Computed values

We ran r2SCAN on Ba₃CaS₄ (space group #123) and found that its unit cell volume is 247.6 Å³ and its number of formula units Z is 1.

When Ge₂₀H₄₆N₂O₂Zn₂ (space group #2) is calculated with HSE06+D3, the unit cell volume is 1063 Å³, the number of formula units Z is 1 and the volume per atom is 14.77 Å³.

We ran HISS on IrRhPt₄Al₆ (space group #139) and found that its unit cell volume (24 atoms) is 334.9 Å³.

When lanthanum copper oxytelluride (space group #129) is calculated with PBEsol, the unit cell volume (Z = 2) is 156.8 Å³.

When In₂TeS (space group #46) is calculated with r2SCAN, the unit cell volume is 478.0 Å³ and the number of atoms in the cell is 16.

We ran LDA on alpha-quartz GeO2 (space group P3221) and found that its unit cell volume is 115.0 Å³ and its number of formula units Z is 3.

We ran TM on MgCuP (space group #129) and found that its unit cell volume is 87.63 Å³ and its number of formula units Z is 2.

When Pt₆Cu₂Zn (space group #69) is calculated with PBEsol, the unit cell volume is 503.7 Å³ and the number of formula units Z is 4.

When Ti2ZrMoS8 (space group C2/m) is calculated with rVV10, the unit cell volume (24 atoms) is 484.1 Å³.

When antifluorite sodium oxide is calculated with PBEsol, the unit cell volume (Z = 4) is 169.0 Å³.

When CsCdBiBr₆ (space group #149) is calculated with PBEsol, the unit cell volume is 365.0 Å³, the number of atoms in the cell is 9 and the volume per atom is 40.56 Å³.

We ran PBEsol on PbGeSi₁₄ (space group #111) and found that its unit cell volume is 339.0 Å³ and its number of formula units Z is 1.